Calculated properties

PBEsol gives rocksalt hafnium nitride a volume of the unit cell (Z = 4) of 90.53 Å³.

PBEsol predicts that tetragonal YOF (space group P4/nmm) has a volume of the unit cell of 78.73 Å³ and a number of formula units Z of 2.

PBEsol+D3 gives ordered MgS0.8Se0.2 (space group R3m, no. 160) a volume of the unit cell (hexagonal axes, 30 atoms) of 695.9 Å³.

PBE0 gives O5 S2 Sm2 Ti2 (space group I4/mmm, no. 139) a volume of the unit cell (Z = 2) of 333.7 Å³.

r2SCAN gives CsCl-type RuSi (space group Pm-3m) a volume of the unit cell (2 atoms) of 24.79 Å³.

r2SCAN gives N1 Ti4 (space group Cmmm, no. 65) a volume of the unit cell (Z = 2) of 145.8 Å³.

r2SCAN predicts that Al2 Ga1 In1 S4 (space group I422, no. 97) has a volume of the unit cell of 356.0 Å³, a number of formula units Z of 2 and a volume per atom of 22.25 Å³.

PBEsol predicts that Al2 In4 N3 Sb3 (space group P3m1, no. 156) has a volume of the unit cell (12 atoms) of 266.4 Å³.

PET-OMAD-S (machine-learned potential) predicts that Al2PSb (space group P3m1) has a volume of the unit cell (4 atoms) of 97.81 Å³.

r²SCAN+rVV10 predicts that orthorhombic strontium stannate (space group Pnma, no. 62) has a volume of the unit cell of 263.2 Å³ and a number of formula units Z of 4.

r²SCAN+rVV10 predicts that Co2GaTaS6 (space group R-3m) has a volume of the unit cell (hexagonal axes, Z = 24) of 4010 Å³ and a volume per atom of 16.71 Å³.

PBE+U predicts that Cs1 F5 K2 Ni1 (space group P4/mbm, no. 127) has a volume of the unit cell (Z = 2) of 345.1 Å³.